Q: What does r²SCAN+rVV10 give for a (10-11)-oriented surface of Pr3RhTe4 in R3m (remark: may be polar)?
A: The surface energy is 0.56 J/m².

Q: What does r²SCAN+U give for Bi2NiPdO6 in P21/c?
A: The number of electrons in occupied 4d states per Pd atom is 7.9, the DOS-weighted average of E − E_VBM over occupied Pd 4d states is -4.14 eV, the number of electrons in occupied 2p states per O atom is 5.0 and the DOS-weighted average of E − E_VBM over occupied O 2p states is -3.36 eV.

Task: estimate the r2SCAN result for a (010)-oriented surface of FeCo5 in Cmmm (5.3 Å film).
Answer: surface energy 2.59 J/m²

Q: What does r²SCAN+rVV10 give for C20H22N4O6 in P-1?
A: The first-order pressure coefficient of the electronic gap is -153 meV/GPa, the theoretical ∂Eg/∂(ln V) is 1.95 eV, the theoretical change in the smallest direct energy gap per unit volumetric strain is 1.59 eV and the bulk modulus under hydrostatic loading is 12.7 GPa.

Q: What does r2SCAN give for Y2InGa3 in Fmmm?
A: The R(450 nm) is 45 %, the R(550 nm) is 48 %, the R(633 nm) is 49 % and the R(650 nm) is 50 %.

Q: What does r2SCAN give for Ra2ScTaO6 in Fm-3m?
A: The average atomic basin volume of radium from Bader analysis is 23.9 Å3, the average atomic basin volume of scandium from Bader analysis is 8.5 Å3, the average atomic basin volume of tantalum from Bader analysis is 9.0 Å3 and the average atomic basin volume of oxygen from Bader analysis is 13.2 Å3.

Task: estimate the r2SCAN result for Cu2P7 in C2/m.
Answer: B0 78 GPa

Task: estimate the r2SCAN result for Ti3V3Ir2 in Pmm2.
Answer: (ρλ)_max (worst transport axis) 20.0 ×10⁻¹⁶ Ω m²

Task: estimate the r2SCAN result for α-Gd2NCl3.
Answer: EFG tensor eigenvalue Vzz for Gd 17.3 ×10²¹ V/m², EFG asymmetry (Gd) 0.59, Gd quadrupolar coupling magnitude 530 MHz, highest Gd NQR frequency 280 MHz, EFG tensor eigenvalue Vzz for N -0.83 ×10²¹ V/m² and EFG asymmetry (N) 0.36

Q: What does r²SCAN with HSE06 band edges give for interstitial O in BaBi2B4O10 in P21/c (in the growth that favours it most)?
A: The defect formation energy at mid-gap is 2.01 eV.

Task: estimate the r²SCAN+rVV10 result for C13H12Cl2N4OPb in P-1.
Answer: exfoliation energy 21.0 meV Å⁻², energy per atom required to isolate a layer from the bulk 29 meV atom⁻¹ and interlayer binding energy without relaxation of the isolated layer 27.4 meV Å⁻²

Task: estimate the r2SCAN result for CaPb2PtO6 in Cmmm.
Answer: absorption cross section per unit volume of a small sphere in water from 400 to 700 nm 13 μm²/μm³ and absorption cross section per unit volume of a small sphere in water from 700 to 1350 nm 6.7 μm²/μm³

Task: estimate the r²SCAN+rVV10 result for CaAg2SiTe4 in I222.
Answer: real dielectric function ε1(633 nm) 13 and optical dielectric constant (imaginary part, 633 nm) 3.4

Q: What does PET-OMat-S (machine-learned potential) give for Ta4NbMo2 in Cmmm?
A: The isotropic shear modulus μ (Hill approximation) is 70.40 GPa, the Young's modulus (Voigt–Reuss–Hill average) is 189.5 GPa, the ω_max(Γ) of the simulation cell is 341.6 cm^-1, the formation energy referenced to the P6/mmm phases of Ta4Nb3 and Ta4Mo3 is -11.28 meV atom⁻¹, the Hill-averaged Poisson ratio is 0.346 and the longitudinal sound speed in the polycrystalline material is 4.742 km/s.

Task: estimate the HSE06 result for C3H6LiO7P in P-1.
Answer: theoretical min. direct gap 4.77 eV and theoretical band-gap energy (incl. SOC) 4.71 eV

Q: What does r2SCAN give for MgHfZnIn in Pmmm?
A: The R(450 nm) is 51 %, the R(550 nm) is 52 %, the R(633 nm) is 53 % and the R(650 nm) is 54 %.